Computed values

Task: estimate the r2SCAN+rVV10 result for GeSeS in P21/c.
Answer: exfoliation energy (E_exf) 15.5 meV/Å², per-atom exfoliation energy 65 meV/atom, ionisation energy I of the free-standing layer 6.24 eV and monolayer electron affinity 3.72 eV

Q: What does r2SCAN+rVV10 give for MgAsSe3 in No. 148?
A: The exfoliation energy (E_exf) is 16.1 meV/Å², the per-atom exfoliation energy is 59 meV/atom, the ionisation energy I of the free-standing layer is 6.38 eV, the monolayer electron affinity is 4.60 eV and the overall nucleus-to-nucleus thickness of the 2D sheet is 3.51 Å.

Q: What does r2SCAN+U give for Rb2NpSi3O9 in No. 176?
A: The largest local spin moment inside an integration sphere is 2.62 μB, the mean spin-splitting energy over the uppermost 1 eV of the occupied bands is 0.001 eV, the average spin splitting in the lowest 1 eV of unoccupied states is 0.00 eV and the energy of the most stable non-altermagnetic spin configuration with respect to the most stable altermagnetic one is 0.0 meV per magnetic atom.

Task: estimate the HSE06 hybrid DFT result for wurtzite ZnS in P63mc (started as wurtzite).
Answer: E_form -0.94 eV atom⁻¹
Experimentally, ZnS (sphalerite, F-43m) has a formation enthalpy of -206 kJ/mol (298 K).

Task: estimate the r2SCAN meta-GGA result for RbH3P2O6 in P-1.
Answer: elastic tensor component C11 41.2 GPa, elastic tensor component C12 11.9 GPa, elastic tensor component C13 16.2 GPa, elastic tensor component C22 37.1 GPa, elastic tensor component C23 14.3 GPa and elastic tensor component C33 30.1 GPa

Q: What does r2SCAN meta-GGA give for BaGe2F6 in No. 15?
A: The u_rms(F) along a at 298 K is 0.164 Å, the root-mean-square displacement of fluorine atoms along b at 298 K is 0.184 Å and the rms displacement of F along c at 298 K is 0.174 Å.

Q: What does HSE06+D3(BJ) give for HfSnS4 in No. 10?
A: The computed energy gap is 0.68 eV.

Task: estimate the HSE06 hybrid DFT result for the (01-12) surface of Al6Ge5 in No. 167 (terminated by Al over Ge, from the bulk band edges).
Answer: surface ionisation energy 4.91 eV

Q: What does r2SCAN meta-GGA give for distrontium silicate in No. 70?
A: The mean atomic volume is 15.1 Å3/atom.

Q: What does r2SCAN meta-GGA give for Zr5GeBi2 in No. 55?
A: The Bader volume averaged over Zr sites is 18.3 Å³, the Bader volume averaged over Ge sites is 27.1 Å³ and the Bader volume averaged over Bi sites is 32.6 Å³.

Q: What does r2SCAN meta-GGA give for the (101) surface of Sr5In3 in I4/mcm (ending in half a plane of Sr over Sr and In)?
A: The surface energy σ is 0.58 J m⁻².

Q: What does r2SCAN meta-GGA give for MgPd2Au6 in No. 136?
A: The small-sphere absorption in water over the 400–700 nm range is 24 μm²/μm³ and the small-sphere absorption in water over the 700–1350 nm range is 4.4 μm²/μm³.